When C<sub>4</sub>H<sub>6</sub>N<sub>2</sub>S<sub>2</sub>Ge (space group Pmmn, No. 59) is calculated with HSE06+D3, the volume of the unit cell (Z = 2) is 418.4 Å³.